Simulation summary

When CuIn₈Sc₂ (P4/mmm, No. 123) is calculated with r2SCAN, the interband ε2 (0.5 eV) is 116, the interband ε2 (0.75 eV) is 60, the interband ε2 (1 eV) is 51, the interband ε2 (1.25 eV) is 38, the interband ε2 (1.5 eV) is 35 and the interband ε2 (2 eV) is 28. When Sc2CO (Pmmn) is calculated with r2SCAN, the interband ε2 (0.5 eV) is 1.7, the interband ε2 (0.75 eV) is 6.7, the interband ε2 (1 eV) is 10, the interband ε2 (1.25 eV) is 9.1, the interband ε2 (1.5 eV) is 8.5 and the interband ε2 (2 eV) is 8.2.